{"formula": "MoPd12Al3", "sg": "P4/mmm", "xc": "r²SCAN", "unit-cell volume [Å³]": 233.8, "number of atoms in the cell": 16}
{"formula": "rock-salt SnSe", "sg": "Fm-3m", "xc": "LDA", "unit-cell volume [Å³]": 205.1, "number of formula units Z": 4}
{"formula": "Sc3Si5", "sg": "P-62m", "xc": "r²SCAN", "unit-cell volume [Å³]": 133.5, "number of atoms in the cell": 8, "volume per atom [Å³]": 16.69}
{"formula": "MS2-lithium monoboride", "xc": "PBE", "unit-cell volume (Z = 4) [Å³]": 90.72}
{"formula": "Mg3ScGaO6", "sg": "R3m", "xc": "r²SCAN", "unit-cell volume (hexagonal axes) [Å³]": 378.6, "number of atoms in the cell": 33}
{"formula": "GdTi14Ge16TaO48", "sg": "R3", "xc": "r2SCAN+U+rVV10", "unit-cell volume (hexagonal axes) [Å³]": 3343, "number of formula units Z": 3, "volume per atom [Å³]": 13.93}
{"formula": "CaBaSi", "sg": "Pnma", "xc": "LAK", "unit-cell volume (12 atoms) [Å³]": 399.8, "volume per atom [Å³]": 33.32}
{"formula": "Pd₉Hf₃K₂As₃P₄", "sg": "P6̄", "xc": "r2SCAN+rVV10", "unit-cell volume (Z = 1) [Å³]": 354.9, "volume per atom [Å³]": 16.90}
{"formula": "TaMo3", "sg": "Immm", "xc": "EAM (force field)", "unit-cell volume [Å³]": 257.7, "number of atoms in the cell": 16}
{"formula": "germanium tetrahydride", "sg": "I4̄3m", "xc": "LDA", "unit-cell volume (10 atoms) [Å³]": 117.1, "volume per atom [Å³]": 11.71}
{"formula": "Mo4SeTe7", "sg": "P3m1", "xc": "rev-vdW-DF2", "unit-cell volume (12 atoms) [Å³]": 296.4}
{"formula": "Sn₄NiPd", "sg": "P4/mmm", "xc": "PBEsol", "unit-cell volume (Z = 1) [Å³]": 126.5}
{"formula": "ZrVO4", "sg": "P2/c", "xc": "r2SCAN+U", "unit-cell volume (12 atoms) [Å³]": 124.9, "volume per atom [Å³]": 10.41}
{"formula": "Ga₄InCa₅", "sg": "P4/mmm", "xc": "r²SCAN", "unit-cell volume (10 atoms) [Å³]": 250.8}
{"formula": "TiZrBa₂O₆", "sg": "Pmm2", "xc": "MACE-MPA-0 (machine-learned potential)", "unit-cell volume [Å³]": 145.0, "number of atoms in the cell": 10}
{"formula": "Ga₄B₂As₃Sb₃", "sg": "P3m1", "xc": "MACE-MPA-0 (machine-learned potential)", "unit-cell volume (12 atoms) [Å³]": 277.0}
{"formula": "Zn₂AgBO₄", "sg": "I4̄2m", "xc": "WC", "unit-cell volume [Å³]": 165.5, "number of atoms in the cell": 16}
{"formula": "AlZnMn₂", "sg": "P4/mmm", "xc": "PET-OMat-S (machine-learned potential)", "unit-cell volume [Å³]": 53.43, "number of formula units Z": 1}
{"formula": "VLiCs₂S₄", "sg": "Fddd", "xc": "r²SCAN", "unit-cell volume (Z = 8) [Å³]": 1971}
{"formula": "NiAs-type palladium monoantimonide", "xc": "PBE", "unit-cell volume [Å³]": 84.66, "number of formula units Z": 2}
{"formula": "Sn₃Au₆In₂Sr₄Ge₅", "sg": "Fmm2", "xc": "r²SCAN", "unit-cell volume [Å³]": 1877, "number of atoms in the cell": 80}
{"formula": "TiZrHf₂O₈", "sg": "Pmm2", "xc": "SevenNet-0 (machine-learned potential)", "unit-cell volume [Å³]": 133.1, "number of atoms in the cell": 12, "volume per atom [Å³]": 11.09}
{"formula": "Mn₂HfO₆", "sg": "P3̄1m", "xc": "PBEsol", "remark": "not the ground state", "unit-cell volume [Å³]": 91.31, "number of atoms in the cell": 9}
{"formula": "BiCa₂I", "sg": "R3̄m", "xc": "MS0", "unit-cell volume (hexagonal axes) [Å³]": 437.4, "number of atoms in the cell": 12, "volume per atom [Å³]": 36.45}